W7Fe3N12 (C2/m, no. 12)
functional: r2SCAN
cell volume V (Z = 2): 451.9 Å³

Mn2ZnSe4 (Fd-3m, no. 227)
functional: SevenNet-0 (machine-learned potential)
cell volume V (56 atoms): 1220 Å³